Simulation summary

We ran BEEF-vdW on Mg4SnSe2Te3 (R3m) (remark: without LO-TO splitting) and found that its top zone-centre optical mode is 279 cm^-1.
When SrGaOsO5 (C2/c) is calculated with r²SCAN, the m*_DOS (electrons) is 5.4 m_0, the conduction band effective density of states N_c at 300 K is 3.1e+20 per cm³, the energy offset of the next same-spin conduction band is 0.00 eV, the m_h is 2.4 m_0, the m_dh* is 8.0 m_0 and the effective DOS N_v (T = 300 K) is 5.7e+20 per cm³.
We ran r²SCAN on CaMg3Pt (P2_1/m) and found that its platinum 5d occupation number per atom is 9.5 and its centre of gravity of the occupied Pt 5d states with respect to the Fermi energy is -3.22 eV.
We ran LDA on Ti2SiGe3 (C2) and found that its computed bandgap energy is 0.00 eV.
We ran r2SCAN+rVV10 on Cs2PuO2Cl4 (C2/m) and found that its effective mass of holes in the b direction is 1.9 m_0, its hole effective mass m_h* at 33° from the (001) normal is 4.1 m_0 and its m_h* (33° from a) is 8.2 m_0.
When Cr at infinite dilution in ErMnNi4 (F-43m) is calculated with r²SCAN (remark: it replaces Mn; 4f moments left out), the dissolution enthalpy under solute-saturated conditions is 0.33 eV, the solute-induced volume change is 0.4 Å³ per solute atom and the impurity moment μ_imp is -3.7 Bohr magnetons.
We ran r²SCAN on Sr3CrN3 (Cmcm) and found that its average electron effective mass is 1.30 m_0.
We ran PBEsol on DyRu4B4 (I4_1/acd) and found that its SC gap with 4f magnetism ignored is 1.0 meV, its relative variation of the superconducting energy gap with 4f local moments excluded is 32 %, its superconducting penetration depth λ_L (4f moments omitted) is 110 nm, its ξ (no 4f moments) is 19 nm, its γ (with electron-phonon mass enhancement) is 32 mJ/(K² mol of formula units) and its D(E_F) including both spins is 0.87 per eV per atom.
When BaMg6Sn2 (P4/mmm) is calculated with r²SCAN, the ε_2^inter(3 eV) is 11 and the ε_2^inter(5 eV) is 2.5.
When the (010) face of BaTa2O6 (C2/m) (7.8-Å-thick slab) is calculated with r²SCAN, the specific surface energy is 0.81 J/m2.
We ran r²SCAN on Ru5GeSi4 (P4/mmm) and found that its Ru 4d partial density of states at the Fermi level per eV per Ru atom is 0.13, its Ge 4s partial density of states at the Fermi level per eV per Ge atom is 0.061, its Ge 4p partial density of states at the Fermi level per eV per Ge atom is 0.090 and its Si 3p partial density of states at the Fermi level per eV per Si atom is 0.060.
We ran r2SCAN+rVV10 on Ag3In2GaSe6 (C2) and found that its V_zz at the Ga nucleus is -0.24 ×10²¹ V/m², its EFG asymmetry (Ga) is 0.75, its Ga quadrupolar coupling constant C_Q (absolute value) is 1.00 MHz and its max. NQR freq. (Ga) is 0.544 MHz.
We ran r²SCAN on CuMg2IrO6 (P1) and found that its Pugh ratio (K/G) is 2.23, its v_l is 6.15 km s⁻¹, its transverse acoustic velocity is 3.26 km s⁻¹, its v_m is 3.65 km s⁻¹, its Debye temperature θ_D is 499 K and its minimum lattice thermal conductivity κ_min is 1.5 W m-1 K-1.
We ran r2SCAN shifted to the HSE06 gap on Ca2Ti2O5Se2 (C2/m) and found that its refractive index for 589 nm light polarised parallel to the b-axis is 2.32, its refractive index n at 23° from [100] (λ = 589 nm) is 2.34 and its index of refraction at 589 nm for light polarized 20° from the c-axis is 2.57.
We ran r²SCAN on Ca3RhCu (Pmmn) and found that its V_zz at the Rh nucleus is 4.73 ×10²¹ V/m², its EFG asymmetry (Rh) is 0.07, its V_zz at the Cu nucleus is 3.81 ×10²¹ V/m², its EFG asymmetry (Cu) is 0.63, its Cu quadrupolar coupling constant C_Q (absolute value) is 20.3 MHz and its max. NQR freq. (Cu) is 10.8 MHz.
We ran r²SCAN on DyCu4In (F-43m) and found that its free-carrier plasma frequency is 1.17 eV, its rms band velocity at the Fermi level is 4.14 ×10⁵ m/s and its interconnect figure of merit ρλ is 180 ×10⁻¹⁶ Ω m².
We ran r2SCAN+rVV10 shifted to the HSE06 gap on TlUSeS2 (Pmmn) and found that its computed energy difference ΔE (absorption onset minus band gap) is 0.00 eV, its direct optical absorption onset E_onset at 10 μm⁻¹ is 1.34 eV, its linear absorption coefficient (direct transitions, 589 nm) is 27 per μm and its theoretical maximum power conversion efficiency of a 0.5 μm thick solar cell from direct absorption is 16.3 %.
When Ac3US7 (Cmcm) is calculated with r2SCAN+rVV10, the computed bandgap energy is 1.31 eV.
When the O_i⁰ defect in Ag6Cu5Al (Amm2) (relative to the pure elements, supercell of 36 atoms) is calculated with HSE06 (remark: doubtful: it includes the strain energy of another functional's geometry), the energy of formation is -2.04 eV.
We ran r²SCAN on ScCo8 (I4/mmm) and found that its scandium 3d occupation number per atom is 2.1, its centre of gravity of the occupied Sc 3d states with respect to the Fermi energy is -2.65 eV, its cobalt 3d occupation number per atom is 7.8 and its centre of gravity of the occupied Co 3d states with respect to the Fermi energy is -2.78 eV.
When the (110) face of Ni2SiO4 (Fd-3m) (half a layer of NiO2 termination above NiSiO2) is calculated with r2SCAN+U, the Ni magnetic moment (topmost sites, within atomic spheres) is 1.61 Bohr magnetons.
We ran r²SCAN on Ca4Pu3TiN8 (R-3m) and found that its magnitude of m_s(Pu) with SOC is 3.45 Bohr magnetons, its magnitude of m_s(Ti) with SOC is 0.23 Bohr magnetons and its total spin magnetization with SOC is 11.53 μB per formula unit.
We ran HSE06 on Bi3O4Br (Pnna) and found that its computed bandgap energy is 3.59 eV.
When the hexagonal GaS (0001)/cubic PbSe (100) heterointerface is calculated with r2SCAN+rVV10 with HSE06 band edges, the VBO (GaS relative to PbSe) is -1.60 eV.